Calculated properties

According to PBE, orthorhombic Fe$_2$PdNiB$_2$ [Fmm2] has a unit-cell volume of 236.6 Å³, a number of formula units Z of 4 and a volume per atom of 9.857 Å³.
According to rigid-ion Morse (force field), SnGeSi4O12 [C2] has a unit-cell volume (Z = 2) of 513.9 Å³ and a volume per atom of 14.28 Å³.
According to r2SCAN+rVV10, triclinic Sn$_2$SiTe$_6$ [P-1] has a unit-cell volume of 1725 Å³ and a number of formula units Z of 6.
At the optB86b-vdW level, tetragonal CaPd$_2$As$_4$ [I4/mmm] shows a unit-cell volume (Z = 2) of 321.1 Å³.
According to r2SCAN+rVV10, monoclinic K$_2$HgSe$_2$ [C2/m] has a unit-cell volume (Z = 2) of 339.8 Å³ and a volume per atom of 33.98 Å³.
At the MACE-MPA-0 (machine-learned potential) level, monoclinic YLuSi$_2$O$_7$ [C2] shows a unit-cell volume (Z = 2) of 287.4 Å³.
At the PBEsol level, trigonal LaAl$_2$Si$_2$ [P-3m1] shows a unit-cell volume of 106.3 Å³ and a number of atoms in the cell of 5.
At the LDA level, InAlPAs [P3m1] shows a unit-cell volume of 94.22 Å³ and a number of formula units Z of 1.
According to PBEsol, Li2Cu2CoO5 [C2/m] has a unit-cell volume of 174.4 Å³ and a number of atoms in the cell of 20.
At the HSE12 level, HfPdZn2 [F-43m] shows a unit-cell volume (16 atoms) of 256.6 Å³.
According to r2SCAN, tetragonal Hf$_4$SiAs [P4/mcc] has a unit-cell volume of 224.9 Å³ and a number of atoms in the cell of 12.
At the PET-MAD-S 1.6 (machine-learned potential) level, orthorhombic Hg$_5$S$_2$Se$_2$Te [Imm2] shows a unit-cell volume of 586.9 Å³ and a number of formula units Z of 2.